{"formula": "B2 indium(II) telluride", "xc": "r²SCAN+rVV10", "bare conduction-electron plasma energy Ep [eV]": 6.51, "lowest plasmon energy [eV]": 14.13, "−ε1/ε2 at 633 nm": 0.06, "total solar absorptance of an opaque surface [%]": 42, "T_lum (film thickness 10 nm) [%]": 45, "mean ε2 over 800–2500 nm (interband only, no Drude term)": 8.9}
{"formula": "hafnium lead carbide MAX phase", "xc": "r2SCAN", "bare conduction-electron plasma energy Ep [eV]": 5.35, "smallest eigenvalue of the unscreened plasma frequency tensor [eV]": 2.96, "lowest plasmon energy [eV]": 15.70, "total solar absorptance of an opaque surface [%]": 44, "T_lum (film thickness 10 nm) [%]": 28, "energy width ΔE of the hyperbolic window [eV]": 0.00}
{"formula": "tetragonal Ca2PdZn3Al4", "sg": "P-4m2", "xc": "r2SCAN", "bare conduction-electron plasma energy Ep [eV]": 5.82, "smallest eigenvalue of the unscreened plasma frequency tensor [eV]": 5.28, "lowest plasmon energy [eV]": 13.15, "−ε1/ε2 at 633 nm": 0.34, "total solar absorptance of an opaque surface [%]": 33, "T_lum (film thickness 10 nm) [%]": 28}
{"formula": "bcc platinum", "measured": "Pt (Fm-3m): plasma energy = 6.6 eV (300 K, infrared Drude fit)", "xc": "r2SCAN", "bare conduction-electron plasma energy Ep [eV]": 9.65, "lowest plasmon energy [eV]": 23.08, "−ε1/ε2 at 633 nm": 1.7, "total solar absorptance of an opaque surface [%]": 18, "T_lum (film thickness 10 nm) [%]": 22, "mean ε2 over 800–2500 nm (interband only, no Drude term)": 37}
{"formula": "Ti3ON3", "sg": "I-43m", "xc": "r2SCAN", "bare conduction-electron plasma energy Ep [eV]": 2.06, "lowest plasmon energy [eV]": 12.24, "total solar absorptance of an opaque surface [%]": 65, "T_lum (film thickness 10 nm) [%]": 58, "mean ε2 over 800–2500 nm (interband only, no Drude term)": 16}
{"formula": "Nb2MoRu", "sg": "P4/mmm", "xc": "r2SCAN", "bare conduction-electron plasma energy Ep [eV]": 4.41, "smallest eigenvalue of the unscreened plasma frequency tensor [eV]": 4.24, "lowest plasmon energy [eV]": 10.67, "−ε1/ε2 at 633 nm": 0.22, "total solar absorptance of an opaque surface [%]": 35, "T_lum (film thickness 10 nm) [%]": 12}
{"formula": "orthorhombic Ni2AuSn", "sg": "Pmmn", "xc": "r2SCAN", "bare conduction-electron plasma energy Ep [eV]": 6.18, "smallest eigenvalue of the unscreened plasma frequency tensor [eV]": 5.86, "lowest plasmon energy [eV]": 13.42, "total solar absorptance of an opaque surface [%]": 41, "T_lum (film thickness 10 nm) [%]": 36, "energy width ΔE of the hyperbolic window [eV]": 0.00}
{"formula": "tetragonal LaAg6Ga2", "sg": "P4/mmm", "xc": "r2SCAN", "bare conduction-electron plasma energy Ep [eV]": 4.87, "smallest eigenvalue of the unscreened plasma frequency tensor [eV]": 4.79, "lowest plasmon energy [eV]": 8.90, "−ε1/ε2 at 633 nm": 0.82, "total solar absorptance of an opaque surface [%]": 30, "T_lum (film thickness 10 nm) [%]": 30}